{"compound": "Ca2Cu3AuGa4", "space_group": "P-4m2, #115", "method": "r2SCAN meta-GGA", "convex hull distance ΔE_hull [meV/atom]": 55, "cohesive energy Ec [eV per atom]": 3.46, "DOS at the Fermi level [per eV per atom]": 0.42, "band-structure Sommerfeld coefficient γ_band [mJ/(mol K²)]": 9.8, "ρ [g cm⁻³]": 6.87, "formation energy per atom including spin-orbit coupling [eV per atom]": -0.407}
{"compound": "Gd2B5", "space_group": "P2_1/c, #14", "experiment": "density = 6.74 g/cm³ (monoclinic)", "method": "r2SCAN meta-GGA", "convex hull distance ΔE_hull [meV/atom]": 0.0, "cohesive energy Ec [eV per atom]": 6.20, "DOS at the Fermi level [per eV per atom]": 0.16, "band-structure Sommerfeld coefficient γ_band [mJ/(mol K²)]": 2.66, "ρ [g cm⁻³]": 6.84}